Ba2Cu3Si5 [Ibam]
functional: r2SCAN
mean atoms-in-molecules (AIM) basin volume for Ba: 23.5 Å3
mean atoms-in-molecules (AIM) basin volume for Cu: 15.7 Å3
mean atoms-in-molecules (AIM) basin volume for Si: 19.2 Å3

AuCd/a-HfO2 stack
functional: r2SCAN
remark: a learned potential made the glass
vacuum WF of the gate electrode with the dielectric removed: 4.103 eV
work of separation W_sep without relaxation: 0.844 J/m²

SrBeAsH [P3m1]
functional: PBEsol
mean atomic volume: 15.8 Å³/atom

Cu2Ag8In [C2/m]
functional: r2SCAN
resistivity–mean free path product along the worst axis: 11.1 ×10⁻¹⁶ Ω m²

YSbO4 [C2/c]
functional: r2SCAN shifted to the HSE06 gap
refractive index extrapolated to infinite wavelength: 1.95
electronic dielectric constant: 3.81
refractive index at 589 nm: 1.99
birefringence in the long-wavelength limit: 0.051
birefringence (λ = 589 nm): 0.052
Abbe coefficient: 39

Y2S3 [P2_1/m], at the lattice parameters of Bi2S3
functional: HSE06
computed energy gap: 2.92 eV
experiment: unstrained Y2S3 (monoclinic, P21/m): band gap = 2.58 eV

NaPbCu2Cl6 [P1]
functional: r2SCAN+rVV10
mean atomic volume: 22.2 Å³/atom

BaSrMgB2S6 [Cm], +2% biaxial strain in the (100) plane
functional: PBEsol
lowest ω_opt(Γ) (< 0 if imaginary): -63.16 cm-1
mean electronic dielectric constant ε∞: 5.284
zero-frequency electronic refractive index (directional average): 2.299

Sc6Se2S [P2_1/c]
functional: r2SCAN
Sc 3d contribution to N(EF) in states per eV per Sc atom: 0.91
Se 4p contribution to N(EF) in states per eV per Se atom: 0.042
S 3p contribution to N(EF) in states per eV per S atom: 0.053

TlHSeO3 [P-1]
functional: r2SCAN
mean atomic volume: 15.4 Å³/atom

amorphous Ge13Se51Te36
functional: r2SCAN
remark: a learned potential made the glass
static relative permittivity: 14.631

Li2In2SiSe6 [Cc], Cr replacing Li, 4a site at (0, 0.1, 0)
functional: r2SCAN+rVV10 with HSE06 band edges
FWHM at room temperature of the luminescence from hole capture by a centre of charge 0: 0.28 eV

Ta3TeIBr6 [P3m1]
functional: r2SCAN+rVV10
E_f: -0.91 eV per atom

LiBiO2 [Ibam], positive charge carriers (holes)
functional: r2SCAN + SOC
thermoelectric power at room temperature and a carrier density of 1e+18 cm⁻³: 620 μV/K
thermoelectric power at room temperature and a carrier density of 1e+19 cm⁻³: 422 μV/K
thermoelectric power at room temperature and a carrier density of 1e+20 cm⁻³: 224 μV/K
thermoelectric power at room temperature and a carrier density of 1e+21 cm⁻³: 49 μV/K

RaCe2Te3 [P-3m1]
functional: r2SCAN+rVV10
magnetic polarization J: 0.14 T
degree of spin polarisation at the Fermi energy: 55 %

Sc2GeTe [P6_3/mmc]
functional: r2SCAN
real part of the dielectric function at 633 nm: 5.3
imaginary part of the relative permittivity at 633 nm: 15

Zr2PdPt9 [P4/mmm]
functional: r2SCAN
average QTAIM charge of Zr: 1.95 e
average QTAIM charge of Pd: 0.12 e
average QTAIM charge of Pt: -0.45 e

Nd2Sb [I4/mmm]
functional: r2SCAN+rVV10
E_f: -1.04 eV per atom

KBaVCl6 [P-31c]
functional: r2SCAN+U+rVV10
depth of the other spin channel's band edge below the valence band maximum: 0.70 eV
width of the fully spin-polarized energy window above the CBM: 1.21 eV

Gd2YMg3AuGa2 [Amm2]
functional: r2SCAN
shortest Mg–Au distance: 2.82 Å
shortest Mg–Ga distance: 2.84 Å
shortest Y–Au distance: 3.05 Å
shortest Gd–Au distance: 3.09 Å

Ba8RhPtAg2 [P2/m]
functional: r2SCAN
Ba 5d contribution to N(EF) in states per eV per Ba atom: 0.47
Rh 4d contribution to N(EF) in states per eV per Rh atom: 0.10
Pt 5d contribution to N(EF) in states per eV per Pt atom: 0.042
Ag 4d contribution to N(EF) in states per eV per Ag atom: 0.011

Si0.5Ge0.5 on (110) Si with Mg substitution for either Ge or Si at the interface, 1.19×10¹⁴ cm⁻²
functional: HSE06
remark: another sort of site lies lower; the alloy is an ordered stand-in
total energy with the impurity replacing Si in the interior of Si minus that with it at the main interface site: 0.52 eV
E(Si site, 2nd Si0.5Ge0.5 atomic layer) − E(main interface site): 0.00 eV
E(Ge site, 2nd Si0.5Ge0.5 atomic layer) − E(main interface site): 0.03 eV
dopant energy on the Ge sublattice deep inside Si0.5Ge0.5, relative to the primary interface site: -0.02 eV

ScCuMnGe2 [I-4m2], on the lattice of YCuMnGe2
functional: PBEsol
lowest ω_opt(Γ) (< 0 if imaginary): 90.56 cm-1

Ca2IrPdZn [Imm2]
functional: PBEsol
a: 4.146 Å
cell length b: 8.605 Å
length of lattice vector c: 5.648 Å
calculated density: 7.320 g/cm³
average nearest-neighbor distance: 2.710 Å

MoP2 [C2/m]
functional: r2SCAN
stiffness coefficient c44: 129 GPa
stiffness coefficient c55: 129 GPa
stiffness coefficient c66: 116 GPa
stiffness coefficient c15: -11.8 GPa
stiffness coefficient c25: -6.6 GPa
stiffness coefficient c35: 7.8 GPa

Pd9AgSb2 [P4/mmm]
functional: r2SCAN
interband ε2 averaged over 800–2500 nm: 58

P2_12_12 Pd7Se4(100)/Pmc2_1 AlGaN2(100) [wurtzite (11-20)]
functional: r2SCAN+rVV10
shortest film–substrate distance: 2.13 Å

BaInP [Pnma]
functional: r2SCAN+SOC
density of states within about 0.4 eV of the Fermi energy: 0.166 states/eV per atom

CaGa2Se4 [I422], interstitial H, in the growth that favours it most
functional: r2SCAN+rVV10 with HSE06 band edges
formation energy in the +1 charge state with the Fermi level at the valence band maximum: 0.39 eV
formation energy in the -1 charge state with the Fermi level at the valence band maximum: 3.79 eV
formation energy in the -2 charge state with the Fermi level at the valence band maximum: 7.12 eV

LuAlSi [Cmcm]
functional: r2SCAN
Lu 5d contribution to N(EF) in states per eV per Lu atom: 0.38
Lu 4f contribution to N(EF) in states per eV per Lu atom: 0.003
Al 3p contribution to N(EF) in states per eV per Al atom: 0.090
Si 3p contribution to N(EF) in states per eV per Si atom: 0.21

Pd2Ga [Pnma]
functional: r2SCAN
ratio of absorption cross-section to particle volume for a small sphere suspended in water at wavelengths of 400 to 700 nm: 20 μm²/μm³
ratio of absorption cross-section to particle volume for a small sphere suspended in water at wavelengths of 700 to 1350 nm: 4.7 μm²/μm³

GaSnO2Cl [P2_1/m]
functional: r2SCAN+rVV10 shifted to the HSE06 gap
refractive index extrapolated to infinite wavelength: 1.90
electronic dielectric constant: 3.62
refractive index at 589 nm: 1.96
birefringence in the long-wavelength limit: 0.010
birefringence (λ = 589 nm): 0.022
Abbe coefficient: 23